Computed values

r2SCAN+rVV10 run on AgSeS2O8 (No. 12) finished: electron mass (at 3° from a) = 3.8 m_e, electron mass (along b) = 11 m_e, electron mass (at 3° from the normal to the ab plane) = 28 m_e
r2SCAN+rVV10 run on TlBeBr3 (C2/m) finished: electron mass (along a) = 0.38 m_e, electron mass (along b) = 0.51 m_e, electron mass (normal to the ab plane) = 0.89 m_e
r2SCAN+rVV10 run on Li3Sm2YTe6 (No. 12) finished: electron mass (along a) = 0.36 m_e, electron mass (along b) = 0.37 m_e, electron mass (normal to the ab plane) = 0.46 m_e
r2SCAN+rVV10 run on LiTl3U3S8 (No. 166) finished: electron mass (in the ab plane) = 3.0 m_e
r2SCAN+U+rVV10 run on Cu2MnI4 (No. 111) finished: electron mass (in the ab plane) = 0.58 m_e, electron mass (along c) = 1.0 m_e
DFT-r2SCAN run on BaCe2NiS5 (No. 140) finished: electron mass (in the ab plane) = 5.2 m_e
r2SCAN+rVV10 run on Cs2HgBrCl3 (Immm) finished: electron mass (along b) = 0.44 m_e, electron mass (along a) = 0.50 m_e, electron mass (along c) = 1.5 m_e
r2SCAN+rVV10 run on CsTl2IF2 (No. 11) finished: electron mass (normal to the ab plane) = 0.42 m_e, electron mass (along a) = 1.2 m_e, electron mass (along b) = 1.6 m_e